Formula  Symmetry  Method  Result
In9Mo2Nb  Fmmm  PET-OMat-S (machine-learned potential)  cell volume 1004 Å³; number of formula units Z 4
AuPd2  Cmcm  MACE-MPA-0 (machine-learned potential)  cell volume 196.4 Å³; number of atoms in the cell 12
Au6ZnIn  P4/mmm  r2SCAN meta-GGA  conventional cell volume (8 atoms) 140.4 Å³
Cd2CaAs2  P-3m1  GGA-PBEsol  unit cell volume (Z = 1) 117.6 Å³
GaZn2Au  P4/mmm  GGA-PBEsol  cell volume V 62.44 Å³; number of atoms in the cell 4
monoclinic MnSb2S4  C2/m  r²SCAN+rVV10  conventional cell volume 657.2 Å³; number of formula units Z 4; volume per atom 23.47 Å³
WTaSe4  P-6m2  r²SCAN+rVV10  cell volume (Z = 1) 128.9 Å³
Nb2B3  Cmcm  r2SCAN meta-GGA  unit cell volume 201.8 Å³; number of formula units Z 4